* Sr3Pt2O6 (C2/c), holes: r²SCAN + SOC (remark: The holes are so heavy that they may hop rather than move in bands, which the calculation assumes) Seebeck coefficient at 300 K and a carrier concentration of 1e+18 cm⁻³ 699 μV K⁻¹, Seebeck coefficient at 300 K and a carrier concentration of 1e+19 cm⁻³ 501 μV K⁻¹, Seebeck coefficient at 300 K and a carrier concentration of 1e+20 cm⁻³ 305 μV K⁻¹, Seebeck coefficient at 300 K and a carrier concentration of 1e+21 cm⁻³ 118 μV K⁻¹
* Rb3VO(CO3)(O2)2 (Cm), electrons: HSE06 + SOC (remark: The electrons are so heavy that they may hop rather than move in bands, which the calculation assumes) Seebeck coefficient at 300 K and a carrier concentration of 1e+18 cm⁻³ -714 μV K⁻¹, Seebeck coefficient at 300 K and a carrier concentration of 1e+19 cm⁻³ -516 μV K⁻¹, Seebeck coefficient at 300 K and a carrier concentration of 1e+20 cm⁻³ -319 μV K⁻¹, Seebeck coefficient at 300 K and a carrier concentration of 1e+21 cm⁻³ -129 μV K⁻¹
* yttrium oxyorthosilicate (Y2SiO5) (P21/c, #14), electron transport: HSE06 + SOC Seebeck coefficient at 300 K and a carrier concentration of 1e+18 cm⁻³ -482 μV K⁻¹, Seebeck coefficient at 300 K and a carrier concentration of 1e+19 cm⁻³ -287 μV K⁻¹, Seebeck coefficient at 300 K and a carrier concentration of 1e+20 cm⁻³ -124 μV K⁻¹, Seebeck coefficient at 300 K and a carrier concentration of 1e+21 cm⁻³ -55 μV K⁻¹
* BaYCuTeSe2 (Cmcm, #63), holes in the valence band: r²SCAN + SOC (remark: The undoped crystal's own electrons and holes change the coefficient by 10 μV/K or more up to 10¹⁸ per cm³ at 900 K, and the second set's often at heavier doping and lower temperature too. Those values hang on the gap, and on giving electrons and holes the same relaxation time. r2SCAN usually makes a gap too narrow. HSE06 gives these bands a gap of 1.32 eV) Seebeck coefficient at 300 K and a carrier concentration of 1e+18 cm⁻³ 439 μV K⁻¹, Seebeck coefficient at 300 K and a carrier concentration of 1e+19 cm⁻³ 248 μV K⁻¹, Seebeck coefficient at 300 K and a carrier concentration of 1e+20 cm⁻³ 100 μV K⁻¹, Seebeck coefficient at 300 K and a carrier concentration of 1e+21 cm⁻³ 31 μV K⁻¹
* InSiTe3 (P-31m), electrons: HSE06 + SOC Seebeck coefficient at 300 K and a carrier concentration of 1e+18 cm⁻³ -473 μV K⁻¹, Seebeck coefficient at 300 K and a carrier concentration of 1e+19 cm⁻³ -277 μV K⁻¹, Seebeck coefficient at 300 K and a carrier concentration of 1e+20 cm⁻³ -102 μV K⁻¹, Seebeck coefficient at 300 K and a carrier concentration of 1e+21 cm⁻³ -31 μV K⁻¹
* pyrochlore Sc2Si2O7 (Fd-3m), holes: HSE06 + SOC Seebeck coefficient at 300 K and a carrier concentration of 1e+18 cm⁻³ 760 μV K⁻¹, Seebeck coefficient at 300 K and a carrier concentration of 1e+19 cm⁻³ 562 μV K⁻¹, Seebeck coefficient at 300 K and a carrier concentration of 1e+20 cm⁻³ 364 μV K⁻¹, Seebeck coefficient at 300 K and a carrier concentration of 1e+21 cm⁻³ 173 μV K⁻¹
* BaHfOS2 (P4/mmm, #123), holes in the valence band: r²SCAN + SOC Seebeck coefficient at 300 K and a carrier concentration of 1e+18 cm⁻³ 625 μV K⁻¹, Seebeck coefficient at 300 K and a carrier concentration of 1e+19 cm⁻³ 430 μV K⁻¹, Seebeck coefficient at 300 K and a carrier concentration of 1e+20 cm⁻³ 252 μV K⁻¹, Seebeck coefficient at 300 K and a carrier concentration of 1e+21 cm⁻³ 104 μV K⁻¹
* AuScSnTe3 (P21/m, #11), electron transport: r²SCAN + SOC (remark: The undoped crystal's own electrons and holes change the coefficient by 10 μV/K or more up to 10¹⁸ per cm³ at 300 K, up to 10¹⁹ at 600 K and up to 10²⁰ at 900 K, and the second set's often at heavier doping and lower temperature too. Those values, of which some even have their sign reversed, hang on the gap, and on giving electrons and holes the same relaxation time. r2SCAN usually makes a gap too narrow. HSE06 gives these bands a gap of 0.54 eV) Seebeck coefficient at 300 K and a carrier concentration of 1e+18 cm⁻³ -437 μV K⁻¹, Seebeck coefficient at 300 K and a carrier concentration of 1e+19 cm⁻³ -258 μV K⁻¹, Seebeck coefficient at 300 K and a carrier concentration of 1e+20 cm⁻³ -119 μV K⁻¹, Seebeck coefficient at 300 K and a carrier concentration of 1e+21 cm⁻³ -54 μV K⁻¹